| Crystal | Symmetry | System | Functional | Remark | Result |
|---|---|---|---|---|---|
| Sr$_2$NiHfO$_6$ | No. 225 | - | HSE06 | - | calculated smallest direct gap 2.31 eV; calculated band gap including spin-orbit coupling 2.31 eV |
| PaRuIn | C2/m | - | r2SCAN | - | Fermi-level DOS projected onto Pa 6d orbitals (per eV per Pa atom) 0.37; Fermi-level DOS projected onto Pa 5f orbitals (per eV per Pa atom) 0.84; Fermi-level DOS projected onto Ru 4d orbitals (per eV per Ru atom) 0.21; Fermi-level DOS projected onto In 5s orbitals (per eV per In atom) 0.019; Fermi-level DOS projected onto In 5p orbitals (per eV per In atom) 0.24 |
| TiRuIrGa | No. 216 | n-type carriers | r2SCAN with spin–orbit coupling | The undoped crystal's own electrons and holes change the coefficient by 10 μV/K or more up to 10²⁰ per cm³ at 300 K, up to 10²⁰ at 600 K and up to 10²¹ at 900 K, and the second set's often at heavier doping and lower temperature too. Those values, of which some even have their sign reversed, hang on the gap, and on giving electrons and holes the same relaxation time. HSE06 gives these bands a gap of 0.52 eV | maximum PF/τ at 300 K 39 ×10¹⁰ W/(m K² s); maximum PF/τ at 600 K 84 ×10¹⁰ W/(m K² s); maximum PF/τ at 900 K 92 ×10¹⁰ W/(m K² s) |
| TiIrCo4 | F-43m | - | PBEsol | - | lowest zone-centre optic mode frequency (negative when imaginary) 107.4 cm-1 |
| In$_2$AlAs$_3$ | No. 119 | - | r2SCAN | - | E$_{form}$ -0.45 eV/atom |
| NaOsTeO6 | P312 | - | r2SCAN | - | V/N 13.2 Å3/atom |
| CaFe$_4$V$_2$O$_{12}$ | No. 160 | - | r2SCAN+U | - | highest magnetic moment on any atom 3.83 μB; magnetisation μ$_{0M}$ 0.00 T; energy of the lowest non-ferromagnetic order relative to the ferromagnetic state -202 meV per magnetic atom |
| LaAl$_3$N$_4$ | No. 121 | - | r2SCAN | - | E$_{form}$ -1.33 eV/atom |